DFT results

compound & space group & system & method & remark & result \\
\hline
Ca2Ni12P7 & P-6 & - & r2SCAN & - & ħω_p (intraband, unscreened) 2.50 eV; minimum Drude plasma frequency over polarization directions 1.83 eV; −ε1/ε2 at 633 nm 0.16; absorptance averaged over the solar spectrum in the opaque limit 44 %; visible light transmittance of a 10 nm film 33 %; average imaginary part of the interband relative permittivity (800–2500 nm) 38 \\
Mn2FeGa & P4/mmm & - & PBEsol & - & heat of formation -0.1 eV atom⁻¹ \\
Nb2Ru & I4/mcm & - & WC & - & near-Fermi-level density of states (DOS, window half-width ≈ 0.2 eV) 1.068 states/eV per atom \\
Sc2Ta2C3 & C2/m & - & r2SCAN & metallic, and in good metals electrons carry most of the heat & B/G ratio 1.34; longitudinal sound velocity vL 6.41 km s⁻¹; vt 3.92 km s⁻¹; average elastic wave velocity vm 4.33 km s⁻¹; Debye temperature 541 K; minimum lattice thermal conductivity κ_min 1.4 W/mK \\
P4mm BaTiO3(100)/P-4m2 HgCdTe2(001) [zincblende (100)] & - & - & r2SCAN+rVV10 with HSE06 band edges & - & VBM of BaTiO3 relative to HgCdTe2 -2.40 eV; CBM of BaTiO3 relative to HgCdTe2 0.456 eV \\
Sr2PtInO6 & P2_1/c & - & r2SCAN & - & lattice vibrational free energy at 50 K 54 meV per atom; lattice vibrational free energy at 100 K 52 meV per atom; lattice vibrational free energy at 200 K 40 meV per atom; lattice vibrational free energy at 298 K 19 meV per atom; lattice vibrational free energy at 600 K -82 meV per atom; lattice vibrational free energy at 1000 K -273 meV per atom \\
Te2S5 & P2/c & - & r2SCAN+rVV10 & - & density ρ 3.54 g/cm³; energy above the convex hull of competing phases 59 meV per atom; atomization energy per atom 2.85 eV atom⁻¹ \\
ordered LaAs0.5P0.5 & P4/mmm & - & r2SCAN+rVV10 & - & elastic modulus c11 133 GPa; elastic modulus c12 64.2 GPa; elastic modulus c13 26.7 GPa; elastic modulus c33 172 GPa; elastic modulus c44 34.5 GPa; elastic modulus c66 72.5 GPa \\
GaZr2TaO8 & P-1 & - & r2SCAN & - & net magnetization 0.0 μB per atom \\
SnAsSe3 & P6_3mc & - & r2SCAN+rVV10 & - & first-neighbor distance r(As–Se) 2.64 Å; first-neighbor distance r(Sn–Se) 2.72 Å \\
Si(110) with a ScSi overlayer, with interfacial Cl & - & - & r2SCAN with HSE06 band edges & this method failed its lab check & n-type Schottky barrier height 0.38 eV; p-type Schottky barrier height 0.73 eV \\
Pt2HfGa & P6_3/mmc & - & r2SCAN & - & spectral reflectance R(λ) at 450 nm 39 %; spectral reflectance R(λ) at 550 nm 35 %; spectral reflectance R(λ) at 633 nm 41 %; spectral reflectance R(λ) at 650 nm 43 % \\
Ta3ZrW2 & P4/mmm & +3% uniaxial strain along [001], other dimensions held & EAM (force field) & - & lowest zone-center optical phonon frequency (negative if imaginary) 74.96 1/cm \\
Al2(SeO3)3 & P6_3/m & at T = 300 K & r2SCAN & - & frequency below which phonons contribute 50% of κL 55 1/cm; frequency below which phonons contribute 90% of κL 120 1/cm \\
Ag2MnF6 & P-3 & - & r2SCAN+U & - & CBM effective mass 1.80 m_e \\
Sr3Ga2As4 & C2/c & - & r2SCAN+rVV10 and r2SCAN & - & band center of the strongest IR absorption 221 1/cm; intensity of the strongest infrared line 419 km/mol; combined IR intensity of all vibrational modes 2571 km/mol; frequency of the highest polar LO mode 256 1/cm \\
C15H16INO3 & P21 & - & r2SCAN+rVV10 & - & distance to the convex hull 228 meV per atom; atomization energy per atom 4.84 eV atom⁻¹; density ρ 1.79 g/cm³; formation energy with SOC -0.175 eV atom⁻¹ \\
a-Si–Al–O–N (36.8 at.% Si, 1.9 at.% Al, 30.6 at.% O and 30.6 at.% N) & - & - & r2SCAN+rVV10 & a learned potential made the glass; this method failed its lab check; its conductivities tend to be low & AF thermal conductivity at room temperature 1.17 W/mK; thermal diffusivity D at room temperature 0.591 mm²/s \\
PbZn4SSe4 & I-4m2 & - & PBEsol & without LO-TO splitting & highest Γ-point phonon frequency 288 1/cm \\
VRu3 & Pmm2 & - & r2SCAN & - & cell volume per atom 13 A^3/atom \\
CuAuSeS3 & P2_1/m & - & r2SCAN & - & elastic modulus c11 37.2 GPa; elastic modulus c12 29.7 GPa; elastic modulus c13 32.4 GPa; elastic modulus c22 105 GPa; elastic modulus c23 23.8 GPa; elastic modulus c33 146 GPa \\
I4/m Nb5Te4(110)/P6_3mc AlN(11-20) interface & - & - & r2SCAN+rVV10 & - & minimum interfacial distance 2.37 Å; interface dipole potential 0.30 eV \\
ZnP & P-1 & at T = 300 K & r2SCAN & - & lattice contribution to the thermal conductivity along a within one grain of size 100 nm 4.3 W/mK; κL along b in a single 100 nm grain 5.2 W/mK; c-axis lattice thermal conductivity of a single 100 nm grain 2.4 W/mK \\
Rb3PtH5 & P4/mbm & - & r2SCAN & - & electronic dielectric constant 3.01; ionic dielectric constant 5.75; refractive index 1.73; birefringence δ 0.042; sub-gap reflectivity R 0.072; electronic polarizability αe 17.1 Å³ per formula unit \\
C7H2Ag2O6 & C2/c & - & r2SCAN+rVV10 & - & bulk modulus B0 44 GPa \\
AuRhTe2 & R-3m & - & MACE-MPA-0 (machine-learned potential) & - & lowest zone-center optical phonon frequency (negative if imaginary) 45.61 1/cm \\
Ti2PtAl3 & P6_3/mmc & - & MACE-MPA-0 (machine-learned potential) & - & polycrystalline shear modulus in the Voigt-Reuss-Hill approximation 67.34 GPa; E_VRH 170.9 GPa; single-crystal elastic constant C11 210.6 GPa; single-crystal elastic constant C12 63.09 GPa; single-crystal elastic constant C13 88.56 GPa; single-crystal elastic constant C33 210.9 GPa \\
Nd4CS2 & Cmmm & - & r2SCAN+rVV10 & 4f levels left out & calculated electronic band gap 0.0 eV \\
V3C & Cmcm & - & r2SCAN & - & rigidity modulus 144 GPa; Young modulus 364 GPa; Poisson's ratio ν 0.27; density ρ 6.38 g/cm³; K 259 GPa; universal anisotropy index (5G_V/GR + KV/KR − 6) 0.18 \\
ZrFe4Si2 & Pnnm & (021) facet & r2SCAN & - & surface energy σ 2.3 J m⁻² \\
MgIn & P4/mmm & - & PBEsol & - & lowest zone-center optical phonon frequency (negative if imaginary) 136.2 1/cm \\
Sc6RhSn2 & P-62m & - & r2SCAN & - & heat of formation -0.7 eV atom⁻¹ \\